First-principles data

MgAs2O4 (#135); r²SCAN; mean atomic volume 14.0 Å³ per atom
SrAu2InSn (#44); HSE03; lowest zone-center optical phonon frequency (negative if imaginary) 19.85 cm^-1
C15H8BrNS2 (#2); r2SCAN+rVV10; V_zz at the N nucleus -7.77 ×10²¹ V/m²; asymmetry parameter of the electric field gradient at N 0.01; size of the N NMR quadrupolar coupling C_Q 3.84 MHz; N NQR frequency ν_NQR (highest line) 2.89 MHz; V_zz at the Br nucleus 73.1 ×10²¹ V/m²; asymmetry parameter of the electric field gradient at Br 0.08
Sb2TeSe2 (#160), antisite tellurium on the selenium sublattice (TeSe), site 3a at 0 0 0.83, in the growth that favours it most; r2SCAN+rVV10 with HSE06 band edges; defect formation energy of the 0 charge state for E_F at the valence band edge -0.04 eV
Sc4Rh7Ge6 (#229), one germanium and one rhodium atom with their lattice sites swapped, charge: 0; r²SCAN; formation energy of a pair of neighbouring anti-site defects 2.10 eV
Pa3TeBr7 (#156); r2SCAN+rVV10; nearest-neighbour Pa–Br distance 2.87 Å; nearest-neighbour Pa–Te distance 3.04 Å
Gd2Ti4O11 (#15), at 300 K; r²SCAN; cutoff frequency for 50% of the phonon heat transport in 100 nm grains 62 cm^-1; cutoff frequency for 90% of the phonon heat transport in 100 nm grains 281 cm^-1
TiFeRuSi (#129); HSE; calculated electronic band gap 1.24 eV
SNF (#114), at 1 GPa; G0W0+BSE; ground-state direct-exciton binding energy 1.463 eV; lowest bright exciton energy 4.650 eV; R at 589 nm 9.290 %; refractive index at a wavelength of 589 nm 1.877
SrMg2Ga2N4 (Cm); r2SCAN + SOC; E_g (r2SCAN+SOC) 2.30 eV
YZn3 on c-BN(110); r²SCAN; interfacial energy 3.39 J/m2
C16H12N3O4Re (#2); r2SCAN+rVV10 shifted to the HSE06 gap; static index of refraction (electronic only) 1.87; high-frequency dielectric constant 3.48; refractive index at a wavelength of 589 nm 1.93; optical anisotropy Δn in the long-wavelength limit 0.104; Δn(589 nm) 0.108; V-number 17
Eu4As2O (#139); r2SCAN+rVV10; shear modulus 36.2 GPa; E-modulus 90.3 GPa; ν 0.25; ρ 7.32 g/cm^3; bulk modulus 59.3 GPa; universal anisotropy factor A_U 0.40
Sr2PdGa3Ge4 (#115); r²SCAN; Ge 4s electron count per atom (filled states) 1.4; DOS-weighted average of E − E_F over occupied Ge 4s states -8.64 eV; Ge 4p electron count per atom (filled states) 2.9; DOS-weighted average of E − E_F over occupied Ge 4p states -3.42 eV
ZrPdAs (#59); r²SCAN; interband imaginary permittivity ε″ at 3 eV 16; interband imaginary permittivity ε″ at 5 eV 9.6
C9H14N2O2 (P-1); r2SCAN+rVV10; mean atomic volume 8.0 Å³ per atom
Ba3MgSi2O8 (P-3), electrons; HSE06 + SOC; absolute Seebeck coefficient S(T = 300 K) at doping level N = 1e+18 cm⁻³ -570 μV/K; absolute Seebeck coefficient S(T = 300 K) at doping level N = 1e+19 cm⁻³ -374 μV/K; absolute Seebeck coefficient S(T = 300 K) at doping level N = 1e+20 cm⁻³ -193 μV/K; absolute Seebeck coefficient S(T = 300 K) at doping level N = 1e+21 cm⁻³ -60 μV/K
BaNi (Cmcm); r²SCAN; net magnetization 0.00 Bohr magnetons per atom
Ba2ZnV2O8 (P21/c); r2SCAN+D3; unit cell dimension a 7.885 Å; cell length b 16.113 Å; lattice parameter c 6.136 Å; β 90.46 deg
Hf3Sc2In3 (#71); MACE-MPA-0 (machine-learned potential); mean atomic volume 22.1 Å³ per atom
HfCo5B2 (Immm); r²SCAN; interband imaginary permittivity ε″ at 3 eV 16; interband imaginary permittivity ε″ at 5 eV 8.1
LaAl4 (#139); r²SCAN; room-temperature resistivity 24.0 uOhm cm
Si-H-N glass (19 at.% H and 16 at.% N, balance Si, ρ = 2.004 g/cm³); r2SCAN+rVV10 (remark: a learned potential made the glass); hydrostatic pressure -2.3 GPa
(111)-oriented antifluorite Mg2C surface, 18.8 Å film; LDA (VWN) (remark: doubtful: it includes the strain energy of another functional's geometry); γ_surf 1.06 J/m2